First-principles data

* BiInO₃ (bismuth indate) (Pnma): HSE06+D3 magnetic moment 0.00 μB per formula unit
* Cr₂Ba₂CsH₁₁ (I4/mmm): DFT-r2SCAN magnetic moment 0.00 μB per formula unit
* V₂MgCeO₈ (C2/m): DFT-HSE06 magnetic moment 0.00 μB per formula unit
* rock-salt rubidium fluoride: DFT-HSE06 magnetic moment 0.00 μB per formula unit
* AmCs₂Cl₆ (I4/mmm): r2SCAN+rVV10 magnetic moment 5.00 μB per formula unit
* CaSr₃H₆F₂ (Pm): DFT-r2SCAN magnetic moment 0.00 μB per formula unit
* Ta₂NaSb (P4/nmm): r2SCAN+rVV10 magnetic moment 0.00 μB per formula unit
* V₃BiBa₂O₁₁ (P2₁/c): DFT-r2SCAN magnetic moment 0.00 μB per formula unit